First-principles data

Formula; Space group; Method; Result
Pt2Co3Si4; P3m1, trigonal; HSE06; "cell volume V 121.0 Å³; number of formula units Z 1"
MoAl; Cmmm, orthorhombic; PBEsol; "volume of the unit cell 59.82 Å³; number of formula units Z 2"
FeReO4; C2/m, monoclinic; PBE+U; "conventional cell volume 263.3 Å³; number of atoms in the cell 24; volume per atom 10.97 Å³"
IrMo2O6; P4_2/mnm, tetragonal; SCAN; conventional cell volume (18 atoms) 196.2 Å³
SiGe9; Cm, monoclinic; PBE; "volume of the unit cell 471.3 Å³; number of formula units Z 2"
MoSi3C4; P3m1, trigonal; PET-OMAD-S (machine-learned potential); unit cell volume (Z = 1) 87.26 Å³
RuIrCuAl3; P2/m, monoclinic; r2SCAN; "unit-cell volume 97.31 Å³; number of formula units Z 1"
Au2CoSn; F-43m; r2SCAN; "unit cell volume (16 atoms) 281.8 Å³; volume per atom 17.61 Å³"
VPd7; Fm-3m, cubic; HSE06; "cell volume V 480.7 Å³; number of atoms in the cell 32"
Ta5Ge; Cmmm, orthorhombic; r2SCAN; volume of the unit cell (Z = 2) 209.6 Å³
AlGa4NP4; P1; PBEsol; unit cell volume (10 atoms) 179.3 Å³
CaY3Ga8; R3m, rhombohedral; r2SCAN; volume of the conventional unit cell (hexagonal axes, 36 atoms) 704.2 Å³